Within r2SCAN meta-GGA, MgNb2S4 (Pnnm) (T = 600 K) is found to have a lattice thermal conductivity along the a axis of 8.3 W/m-K, a κL along b of 2.3 W/m-K and a lattice thermal conductivity along [001] of 9.7 W/m-K.

Within r2SCAN+rVV10, AlPSe4 (I222) (T = 600 K) is found to have a lattice thermal conductivity along the a axis of 3.8 W/m-K.

CoIn2SnO6 (R3) (at 300 K) was studied in r2SCAN+U, where its lattice heat conductivity equals 9.7 W/m-K, its lattice thermal conductivity without isotope scattering equals 9.8 W/m-K, its lattice contribution to the thermal conductivity with 100 nm grains equals 5.3 W/m-K, its thermal diffusivity of the lattice equals 3.6 mm²/s, its ρc_v equals 2.71 MJ/(m³ K) and its anharmonic phonon linewidth as a percentage of phonon frequency (weighted by heat capacity) equals 1.8.

CuMgCoF6 (C2/c) (T = 300 K) was studied in r2SCAN+U, where its lattice thermal conductivity along the a axis equals 3.9 W/m-K, its κL along b equals 3.3 W/m-K and its lattice thermal conductivity along [001] equals 2.6 W/m-K.

PtCr2O6 (Pnnm) (T = 600 K) was studied in r2SCAN+U, where its lattice heat conductivity equals 12 W/m-K, its lattice thermal conductivity without isotope scattering equals 12 W/m-K, its lattice contribution to the thermal conductivity with 100 nm grains equals 7.4 W/m-K, its thermal diffusivity of the lattice equals 3.3 mm²/s, its ρc_v equals 3.62 MJ/(m³ K) and its anharmonic phonon linewidth as a percentage of phonon frequency (weighted by heat capacity) equals 1.6.

BeGeAs2 (I-42d) (at 600 K) was studied in r2SCAN meta-GGA, where its lattice heat conductivity equals 20 W/m-K, its lattice thermal conductivity without isotope scattering equals 21 W/m-K, its lattice contribution to the thermal conductivity with 100 nm grains equals 8.6 W/m-K, its thermal diffusivity of the lattice equals 10 mm²/s, its ρc_v equals 2.01 MJ/(m³ K) and its anharmonic phonon linewidth as a percentage of phonon frequency (weighted by heat capacity) equals 0.71.

Within r2SCAN meta-GGA, SrAg6O4 (Pnna) (T = 300 K) is found to have a lattice heat conductivity of 0.65 W/m-K, a lattice thermal conductivity without isotope scattering of 0.66 W/m-K, a lattice contribution to the thermal conductivity with 100 nm grains of 0.62 W/m-K, a thermal diffusivity of the lattice of 0.29 mm²/s, a ρc_v of 2.25 MJ/(m³ K) and an anharmonic phonon linewidth as a percentage of phonon frequency (weighted by heat capacity) of 5.4.

Within r2SCAN+U+rVV10, CsTi2Cl7 (P2/c) (T = 600 K) is found to have a lattice thermal conductivity along the a axis of 0.38 W/m-K, a κL along b of 0.68 W/m-K and a lattice thermal conductivity along [001] of 0.67 W/m-K.

Within r2SCAN meta-GGA, Mn2SiSe4 (Pnma) (at 600 K) is found to have a lattice heat conductivity of 1.0 W/m-K, a lattice thermal conductivity without isotope scattering of 1.0 W/m-K, a lattice contribution to the thermal conductivity with 100 nm grains of 0.90 W/m-K, a thermal diffusivity of the lattice of 0.58 mm²/s, a ρc_v of 1.77 MJ/(m³ K) and an anharmonic phonon linewidth as a percentage of phonon frequency (weighted by heat capacity) of 6.0.

Within r2SCAN meta-GGA, KSmP2S6 (P21) (T = 600 K) is found to have a lattice heat conductivity of 0.63 W/m-K, a lattice thermal conductivity without isotope scattering of 0.63 W/m-K, a lattice contribution to the thermal conductivity with 100 nm grains of 0.55 W/m-K, a thermal diffusivity of the lattice of 0.39 mm²/s, a ρc_v of 1.62 MJ/(m³ K) and an anharmonic phonon linewidth as a percentage of phonon frequency (weighted by heat capacity) of 5.6.

Within r2SCAN+U, La2NiSnO6 (P21/c) (T = 600 K) is found to have a lattice thermal conductivity along the a axis of 2.6 W/m-K, a κL along b of 2.2 W/m-K and a lattice thermal conductivity along [001] of 2.5 W/m-K.

Within r2SCAN+U, MgMnTi2O6 (R3) (T = 300 K) is found to have a lattice heat conductivity of 8.3 W/m-K, a lattice thermal conductivity without isotope scattering of 8.3 W/m-K, a lattice contribution to the thermal conductivity with 100 nm grains of 5.1 W/m-K, a thermal diffusivity of the lattice of 2.8 mm²/s, a ρc_v of 2.94 MJ/(m³ K) and an anharmonic phonon linewidth as a percentage of phonon frequency (weighted by heat capacity) of 2.2.